CaPbSn2O6 (space group No. 123) was studied in LDA (remark: doubtful: it includes the strain energy of another functional's geometry), where its energy relative to the Pmm2 structure equals 27.21 meV/atom. Within r²SCAN, SrCuH2F8 (space group No. 2) is found to have a hole mass (at 15° from [01−1]) of 29 m_e. C22H24Cl2N2O4 (space group No. 2) was studied in r²SCAN+rVV10, where its electron density of states mass equals 20 m_e, its effective density of conduction states at 300 K equals 2.2e+21 per cm³, its distance to the next conduction band equals 0.39 eV, its hole density of states mass equals 16 m_e, its effective density of valence states at 300 K equals 1.6e+21 per cm³ and its distance to the next valence band equals 0.70 eV. Within r²SCAN, manganese silicon nitride (space group No. 33) (at 300 K) is found to have a frequency below which heat is carried (50%) of 75 cm-1 and a frequency below which heat is carried (90%) of 129 cm-1.